DFT results

Task: estimate the SCAN result for D022 titanium trialuminide (remark: doubtful: it includes the strain energy of another functional's geometry).
Answer: formation enthalpy -0.42 eV/atom
Experiment gives TiAl3 (I4/mmm) a formation enthalpy of -149.6 kJ/mol (from fcc Al and alpha-Ti).

Task: estimate the LDA result for monoclinic InGaAlVAs4 [Pm, No. 6] (uniaxial strain ∥ [100]: +0.8%).
Answer: net magnetization 0.25 μB per atom

Q: What does r²SCAN give for monoclinic sodium diuranate (Na2U2O7) [C2/m, No. 12]?
A: The calculated SOC-corrected minimum direct gap is 1.67 eV.

Q: What does r²SCAN give for tetragonal V2MoPd [P4/mmm, No. 123]?
A: The T_ord (mean field) is 316 K, the θCW is 158 K and the width of the magnon spectrum is 269 meV.

Q: What does r²SCAN give for orthorhombic Ce2Sn5 [Cmmm, No. 65]?
A: The ⟨V_Bader⟩(Ce) is 22.5 Å^3 and the ⟨V_Bader⟩(Sn) is 29.2 Å^3.

Q: What does mBJ give for monoclinic CaGe2O5?
A: The hole effective mass (harmonic mean over directions) is 3.266 m_0.

Q: What does r²SCAN give for Ni6AlGe [P4/mmm]?
A: The zz component of the Al electric-field-gradient tensor in its principal axis system is -0.03 ×10²¹ V/m², the zz component of the Ge electric-field-gradient tensor in its principal axis system is -0.43 ×10²¹ V/m², the asymmetry parameter of the electric field gradient at Ge is 0.00, the magnitude of e²qQ/h at the Ge site is 2.03 MHz and the highest zero-field quadrupole resonance frequency of the Ge nuclei is 0.338 MHz.

Q: What does r²SCAN+U and HSE06 give for rhombohedral ZnMnSn2O6 [R3, No. 146]?
A: The static dielectric constant ε0 is 13.0.

Task: estimate the r²SCAN result for rhombohedral BaRhIr2Ga4 [R-3m, No. 166].
Answer: NN Rh–Ga separation 2.54 Å, NN Ir–Ga separation 2.57 Å and NN Ba–Ga separation 3.34 Å

Task: estimate the r²SCAN+rVV10 result for non-crystalline hafnium zirconium yttrium oxynitride (Hf0.76Zr0.17Y0.07O0.843N0.748) (remark: a learned potential made the glass).
Answer: k_min(300 K) in the Cahill-Pohl model 0.92 W/m·K, high-temperature k_min from the Cahill model 1.0 W/m·K, longitudinal sound velocity 5.03 km/s and transverse sound speed cT 2.61 km/s

Task: estimate the HSE06 result for cubic SrCd3O4 [Pm-3m, No. 221].
Answer: calculated direct band gap 1.68 eV, D_calc 7.25 g cm⁻³ and decomposition energy (negative if stable) 41 meV atom⁻¹

Task: estimate the r²SCAN result for hexagonal scandium selenite (Sc2(SeO3)3) [P6_3/m, No. 176].
Answer: electronic contribution to the dielectric constant from r2SCAN 3.23